DFT results

Crystal, Symmetry, System, Theory, Remark, Result
CsHgAsS3, No. 14, temperature: 300 K, r2SCAN+rVV10, -, "lattice contribution to the thermal conductivity 0.45 W/mK; lattice contribution to thermal conductivity in the isotopically pure limit 0.45 W/mK; phonon thermal conductivity κ_ph in grains of size 100 nm 0.38 W/mK; lattice thermal diffusivity 0.34 mm²/s; isochoric heat capacity Cv 1.32 MJ/(m³ K); anharmonic linewidth/frequency (heat-capacity-weighted, %) 5.3"
hexagonal GdInO3, -, temperature: 300 K, r2SCAN, -, "lattice contribution to the thermal conductivity 12 W/mK; lattice contribution to thermal conductivity in the isotopically pure limit 12 W/mK; phonon thermal conductivity κ_ph in grains of size 100 nm 5.6 W/mK; lattice thermal diffusivity 5.2 mm²/s; isochoric heat capacity Cv 2.35 MJ/(m³ K); anharmonic linewidth/frequency (heat-capacity-weighted, %) 1.9"
BaSr2Mn2Si4O14, No. 5, temperature: 300 K, r2SCAN+U, -, "lattice contribution to the thermal conductivity 3.2 W/mK; lattice contribution to thermal conductivity in the isotopically pure limit 3.2 W/mK; phonon thermal conductivity κ_ph in grains of size 100 nm 2.3 W/mK; lattice thermal diffusivity 1.4 mm²/s; isochoric heat capacity Cv 2.25 MJ/(m³ K); anharmonic linewidth/frequency (heat-capacity-weighted, %) 1.8"
Cs2SnAs2O6, No. 164, temperature: 600 K, r2SCAN, -, "lattice contribution to the thermal conductivity 1.3 W/mK; lattice contribution to thermal conductivity in the isotopically pure limit 1.3 W/mK; phonon thermal conductivity κ_ph in grains of size 100 nm 1.2 W/mK; lattice thermal diffusivity 0.61 mm²/s; isochoric heat capacity Cv 2.12 MJ/(m³ K); anharmonic linewidth/frequency (heat-capacity-weighted, %) 5.4"
K2EuF6, No. 71, temperature: 300 K, r2SCAN, -, "lattice contribution to the thermal conductivity 2.1 W/mK; lattice contribution to thermal conductivity in the isotopically pure limit 2.2 W/mK; phonon thermal conductivity κ_ph in grains of size 100 nm 1.7 W/mK; lattice thermal diffusivity 0.95 mm²/s; isochoric heat capacity Cv 2.27 MJ/(m³ K); anharmonic linewidth/frequency (heat-capacity-weighted, %) 5.4"
MgAlO(PO4), P21/c, at 300 K, r2SCAN, -, "κ_L,a 8.1 W/mK; b-direction phonon thermal conductivity k_ph 8.4 W/mK; phonon thermal conductivity parallel to c 7.7 W/mK"
Sr3YCoO6, No. 167, temperature: 300 K, r2SCAN+U, -, "lattice contribution to the thermal conductivity 7.5 W/mK; lattice contribution to thermal conductivity in the isotopically pure limit 7.5 W/mK; phonon thermal conductivity κ_ph in grains of size 100 nm 5.1 W/mK; lattice thermal diffusivity 3.0 mm²/s; isochoric heat capacity Cv 2.48 MJ/(m³ K); anharmonic linewidth/frequency (heat-capacity-weighted, %) 1.4"
mullite-type Bi2Ga2Al2O9, -, temperature: 300 K, r2SCAN, -, "lattice contribution to the thermal conductivity 6.4 W/mK; lattice contribution to thermal conductivity in the isotopically pure limit 6.5 W/mK; phonon thermal conductivity κ_ph in grains of size 100 nm 3.8 W/mK; lattice thermal diffusivity 2.6 mm²/s; isochoric heat capacity Cv 2.44 MJ/(m³ K); anharmonic linewidth/frequency (heat-capacity-weighted, %) 1.6"
YVS3, No. 62, temperature: 600 K, r2SCAN, -, "κ_L,a 1.8 W/mK; b-direction phonon thermal conductivity k_ph 1.5 W/mK; phonon thermal conductivity parallel to c 1.4 W/mK"
NbPt2, No. 71, temperature: 600 K, r2SCAN, "metallic, and in good metals electrons carry most of the heat; by r2SCAN, their part is 59 W/(m K) at 300 K; the lattice part leaves out scattering by electrons, so may be too high", "lattice contribution to the thermal conductivity 4.2 W/mK; lattice contribution to thermal conductivity in the isotopically pure limit 4.2 W/mK; phonon thermal conductivity κ_ph in grains of size 100 nm 3.5 W/mK; lattice thermal diffusivity 1.6 mm²/s; isochoric heat capacity Cv 2.59 MJ/(m³ K); anharmonic linewidth/frequency (heat-capacity-weighted, %) 1.9"
betaII-Li2MnSiO4, -, temperature: 600 K, r2SCAN+U, -, "lattice contribution to the thermal conductivity 4.7 W/mK; lattice contribution to thermal conductivity in the isotopically pure limit 4.7 W/mK; phonon thermal conductivity κ_ph in grains of size 100 nm 3.6 W/mK; lattice thermal diffusivity 1.3 mm²/s; isochoric heat capacity Cv 3.53 MJ/(m³ K); anharmonic linewidth/frequency (heat-capacity-weighted, %) 3.3"
Sr2PtSnO6, No. 14, temperature: 300 K, r2SCAN, -, "κ_L,a 3.8 W/mK; b-direction phonon thermal conductivity k_ph 3.6 W/mK; phonon thermal conductivity parallel to c 3.9 W/mK"
YBiSe3, R3m, at 600 K, r2SCAN+rVV10, -, "lattice contribution to the thermal conductivity 1.5 W/mK; lattice contribution to thermal conductivity in the isotopically pure limit 1.5 W/mK; phonon thermal conductivity κ_ph in grains of size 100 nm 1.1 W/mK; lattice thermal diffusivity 1.0 mm²/s; isochoric heat capacity Cv 1.44 MJ/(m³ K); anharmonic linewidth/frequency (heat-capacity-weighted, %) 4.0"
LuTa7O19, P-6c2, at 300 K, r2SCAN, -, "lattice contribution to the thermal conductivity 1.8 W/mK; lattice contribution to thermal conductivity in the isotopically pure limit 1.8 W/mK; phonon thermal conductivity κ_ph in grains of size 100 nm 1.6 W/mK; lattice thermal diffusivity 0.70 mm²/s; isochoric heat capacity Cv 2.53 MJ/(m³ K); anharmonic linewidth/frequency (heat-capacity-weighted, %) 5.2"
RbGd2CuS4, No. 63, temperature: 600 K, r2SCAN, -, "lattice contribution to the thermal conductivity 1.5 W/mK; lattice contribution to thermal conductivity in the isotopically pure limit 1.5 W/mK; phonon thermal conductivity κ_ph in grains of size 100 nm 1.2 W/mK; lattice thermal diffusivity 0.87 mm²/s; isochoric heat capacity Cv 1.70 MJ/(m³ K); anharmonic linewidth/frequency (heat-capacity-weighted, %) 4.6"
BaPr2CoS5, No. 140, temperature: 300 K, r2SCAN, -, "lattice contribution to the thermal conductivity 1.5 W/mK; lattice contribution to thermal conductivity in the isotopically pure limit 1.5 W/mK; phonon thermal conductivity κ_ph in grains of size 100 nm 1.2 W/mK; lattice thermal diffusivity 0.93 mm²/s; isochoric heat capacity Cv 1.63 MJ/(m³ K); anharmonic linewidth/frequency (heat-capacity-weighted, %) 3.2"